Q: What does SevenNet-0 (machine-learned potential) give for HfTaCSi (R3m)?
A: The cell volume (hexagonal axes) is 177.8 Å³ and the number of formula units Z is 3.